{"formula": "intermetallic ZrNiCdAl", "sg": "No. 187", "xc": "PBEsol+DMFT", "electronic heat capacity coefficient γ [mJ/(mol K²)]": 4.644}
{"formula": "intermetallic RhCo3Ag", "sg": "No. 160", "xc": "PBEsol+DMFT", "electronic heat capacity coefficient γ [mJ/(mol K²)]": 90.40}
{"formula": "intermetallic LaFe2Ga", "sg": "No. 194", "xc": "PBEsol+DMFT", "electronic heat capacity coefficient γ [mJ/(mol K²)]": 49.88}
{"formula": "intermetallic VMoPt4", "sg": "No. 47", "xc": "PBEsol+DMFT", "electronic heat capacity coefficient γ [mJ/(mol K²)]": 11.904}
{"formula": "titanium vanadium nitride (TiV3N)", "sg": "No. 123", "xc": "PBEsol+DMFT", "electronic heat capacity coefficient γ [mJ/(mol K²)]": 16.285}
{"formula": "scandium cobalt boride (ScCoB2)", "sg": "No. 38", "xc": "PBEsol+DMFT", "electronic heat capacity coefficient γ [mJ/(mol K²)]": 6.892}
{"formula": "ZrTiSe2Te2", "sg": "No. 10", "xc": "PBEsol+DMFT", "electronic heat capacity coefficient γ [mJ/(mol K²)]": 3.588}
{"formula": "Hf2ZrTa3Ti6", "sg": "Cmmm", "case": "on the lattice of Hf2ZrTa3Mn6", "xc": "PBEsol+DMFT", "electronic heat capacity coefficient γ [mJ/(mol K²)]": 42.12}
{"formula": "intermetallic Sc3OsRuAu", "sg": "No. 139", "xc": "PBEsol+DMFT", "remark": "doubtful: differences from other cells or methods may come from unequal k-meshes, smearings or other settings", "electronic heat capacity coefficient γ [mJ/(mol K²)]": 5.136}
{"formula": "antiperovskite Co3PdN", "xc": "PBEsol+DMFT", "electronic heat capacity coefficient γ [mJ/(mol K²)]": 121.90}
{"formula": "intermetallic Ni3Co", "sg": "No. 194", "xc": "PBEsol+DMFT", "electronic heat capacity coefficient γ [mJ/(mol K²)]": 91.16}
{"formula": "scandium iron phosphide (ScFe4P2)", "sg": "No. 136", "xc": "PBEsol+DMFT", "electronic heat capacity coefficient γ [mJ/(mol K²)]": 37.828}
{"formula": "NbW3S4Se4", "sg": "No. 187", "case": "-3% biaxial strain in the (0001) plane", "xc": "PBEsol+DMFT", "electronic heat capacity coefficient γ [mJ/(mol K²)]": 13.18}
{"formula": "Ta4Ru", "sg": "I4/m", "case": "(100) surface, 3.6 Å film", "xc": "PBEsol+DMFT", "electronic heat capacity coefficient γ [mJ/(mol K²)]": 13.230}
{"formula": "iron cobalt boride (FeCoB2)", "sg": "No. 11", "case": "P21/m order with 60% unlike pairs", "xc": "PBEsol+DMFT", "electronic heat capacity coefficient γ [mJ/(mol K²)]": 19.268}
{"formula": "intermetallic Hf4RuRh", "sg": "No. 123", "xc": "PBEsol+DMFT", "electronic heat capacity coefficient γ [mJ/(mol K²)]": 10.152}